According to r2SCAN, RbScS2 (R-3m, No. 166) has an entropy of lattice vibrations at 50 K of 12.8 J/(mol K), an entropy of lattice vibrations at 100 K of 41.6 J/(mol K), an entropy of lattice vibrations at 200 K of 92.0 J/(mol K), an entropy of lattice vibrations at 298 K of 127.6 J/(mol K), an entropy of lattice vibrations at 600 K of 194.8 J/(mol K) and an entropy of lattice vibrations at 1000 K of 245.2 J/(mol K). At the PBEsol+DMFT level, V4C2AsSe (P-6m2, No. 187) (constrained to the Ti4C2AsSe lattice) shows an electronic heat capacity coefficient of 25.832 mJ/(mol K²). At the PBEsol+DMFT level, Mo2B (P-31m) shows an electronic heat capacity coefficient of 3.759 mJ/(mol K²). Measurements on Mo2B (I4/mcm) find a Sommerfeld coefficient of 8.52 mJ/(mol K²). At the a learned potential, harmonic, at constant volume, without any electrons' part, on a structure that the potential relaxed and DFT didn't level, Sr(CF4)6(PF6)2 (R-3, No. 148) shows a constant-volume heat capacity CV at 298 K (MLIP, harmonic approximation) of 725 J/(mol K). At the PBEsol+DMFT level, Nb3Co2Cu (P-3m1, No. 164) shows an electronic heat capacity coefficient of 14.598 mJ/(mol K²). At the PBEsol+DMFT level, Hf5Fe4Ge (P4/mmm, No. 123) shows an electronic heat capacity coefficient of 14.84 mJ/(mol K²). According to r2SCAN, CaGe (Cmcm) has a constant-volume heat capacity (Cv, 50 K) of 14.4 J/(mol K), a constant-volume heat capacity (Cv, 100 K) of 33.6 J/(mol K), a constant-volume heat capacity (Cv, 200 K) of 44.8 J/(mol K), a constant-volume heat capacity (Cv, 298 K) of 47.6 J/(mol K), a constant-volume heat capacity (Cv, 600 K) of 49.2 J/(mol K) and a constant-volume heat capacity (Cv, 1000 K) of 49.6 J/(mol K). According to PBEsol+DMFT, the Nb5Pd2 (100) surface (I4/mmm, No. 139) (4.9-Å-thick slab) has an electronic heat capacity coefficient of 14.042 mJ/(mol K²). According to PBEsol+DMFT, α-Cr has an electronic heat capacity coefficient of 1.867 mJ/(mol K²). Experiment gives it a Sommerfeld coefficient of 1.4 mJ/(mol K²) (bcc). At the r2SCAN level, CrMn22C6 (Fm-3m, No. 225) shows a distance to the convex hull of 111 meV per atom, a cohesive energy of 4.11 eV per atom, a density of states at the Fermi energy of 0.53 per eV per atom, an unrenormalised electronic heat capacity coefficient of 36.2 mJ/(mol K²) and a D_calc of 7.27 g/cc. At the r2SCAN level, rhombohedral alite (Ca3SiO5) shows an entropy of lattice vibrations at 50 K of 7.2 J/(mol K), an entropy of lattice vibrations at 100 K of 36.0 J/(mol K), an entropy of lattice vibrations at 200 K of 107.1 J/(mol K), an entropy of lattice vibrations at 298 K of 167.4 J/(mol K), an entropy of lattice vibrations at 600 K of 299.7 J/(mol K) and an entropy of lattice vibrations at 1000 K of 407.7 J/(mol K). In experiments on it, the standard entropy is 168.6 J/(mol K) (hatrurite, 298 K). According to PBEsol+DMFT, ZrVSe4 (P2/m, No. 10) has an electronic heat capacity coefficient of 27.552 mJ/(mol K²).